Simulation summary

bcc elemental rubidium was studied in DFT-PBE, where its unit cell volume (2 atoms) equals 182.4 Å³. Within DFT-PBE, C15 Al2Ca in Fd-3m is found to have a unit cell volume of 515.9 Å³, a number of formula units Z of 8 and a volume per atom of 21.50 Å³. Within DFT-r2SCAN, BiRbClF3 in C2/m is found to have a unit cell volume (24 atoms) of 564.7 Å³ and a volume per atom of 23.53 Å³. Co2Cu7 in P-31m was studied in DFT-PBEsol, where its cell volume V equals 99.95 Å³ and its number of atoms in the cell equals 9. Al3Co2NbTi2 in Pmm2 was studied in PET-OMat-S (machine-learned potential), where its unit-cell volume equals 117.1 Å³, its number of atoms in the cell equals 8 and its volume per atom equals 14.63 Å³. Within r2SCAN+U, MnO in P63/mmc is found to have a unit cell volume (20 atoms) of 219.6 Å³ and a volume per atom of 10.98 Å³. rock-salt stannous selenide in Fm-3m was studied in DFT-r2SCAN, where its volume of the conventional unit cell (8 atoms) equals 217.7 Å³. ZnAg2SiTe4 in I-4 was studied in HSE06+D3, where its unit cell volume (Z = 2) equals 455.2 Å³ and its volume per atom equals 28.45 Å³. Within PET-OMAD-S (machine-learned potential), InPdLi2 in F-43m is found to have a conventional cell volume (Z = 4) of 251.5 Å³. Within DFT-PBE, Pb2PF in R-3m is found to have a unit-cell volume (hexagonal axes) of 281.6 Å³ and a number of atoms in the cell of 12. calcium scandium oxide in Pmmn was studied in DFT-r2SCAN, where its volume of the unit cell equals 376.6 Å³ and its number of formula units Z equals 4. BiCuPdO4 in C2/c was studied in r2SCAN+rVV10, where its conventional cell volume equals 332.1 Å³, its number of formula units Z equals 4 and its volume per atom equals 11.86 Å³. RbDyO2 in R-3m was studied in DFT-r2SCAN, where its unit cell volume (hexagonal axes, Z = 3) equals 204.7 Å³. Within DFT-PBEsol, PbMnSc in Pnma is found to have a unit cell volume (12 atoms) of 242.6 Å³. Within DFT-r2SCAN, InAuTe2 in P1 is found to have a conventional cell volume (8 atoms) of 260.7 Å³ and a volume per atom of 32.58 Å³. Within DFT-r2SCAN, Zn6VTi in P-6m2 is found to have a unit-cell volume (8 atoms) of 114.0 Å³. Within LAK, β-Mo2Bi2O9 is found to have a cell volume (104 atoms) of 1597 Å³ and a volume per atom of 15.36 Å³. Within DFT-PBEsol, sodium lanthanum titanate in P4/mmm is found to have a unit-cell volume (10 atoms) of 115.6 Å³. Within PET-MAD-S 1.6 (machine-learned potential), Sn3SSe2 in Immm is found to have a unit cell volume of 318.3 Å³, a number of formula units Z of 2 and a volume per atom of 26.53 Å³. Within DFT-PBEsol, CuNi3 in P4/mmm is found to have a unit cell volume of 42.38 Å³, a number of formula units Z of 1 and a volume per atom of 10.60 Å³. Within DFT-r2SCAN, Sc3Cu in Cmcm is found to have a unit cell volume (16 atoms) of 340.5 Å³. Within rSCAN, TiYPO in P4/nmm is found to have a volume of the conventional unit cell of 133.2 Å³ and a number of formula units Z of 2. Within r2SCAN+rVV10, BiLiSb2 in P4/nmm is found to have a volume of the conventional unit cell (8 atoms) of 211.0 Å³. NiSi2 in I4/mmm was studied in GFN1-xTB (tight binding) (remark: doubtful: it relaxed to a cell whose proportions differ from the given one's by over 8%), where its conventional cell volume (Z = 2) equals 91.62 Å³. Within OFR2, Ru2Mo in C2/m is found to have a unit cell volume of 168.7 Å³ and a number of formula units Z of 4. Within BEEF-vdW, Ru6Nb2Ta3Hf in P4mm is found to have a unit cell volume of 195.6 Å³, a number of atoms in the cell of 12 and a volume per atom of 16.30 Å³. Within PET-OMat-S (machine-learned potential), LuBa2PO6 in Fm-3m is found to have a unit cell volume (Z = 4) of 515.1 Å³. TlMgSbO4·6H2O in Pmn2_1 was studied in r2SCAN+rVV10, where its cell volume V (50 atoms) equals 503.0 Å³. RhY2B10 in Pbam was studied in DFT-r2SCAN, where its volume of the unit cell (Z = 2) equals 265.5 Å³. greenockite (cadmium monosulfide) was studied in PBEsol+D3, where its volume of the unit cell equals 96.83 Å³ and its number of atoms in the cell equals 4. Au5W3 in Im-3m was studied in EAM (force field), where its volume of the conventional unit cell equals 273.5 Å³ and its number of formula units Z equals 2. GeO2 in P63/mmc was studied in WC, where its volume of the unit cell (12 atoms) equals 258.8 Å³.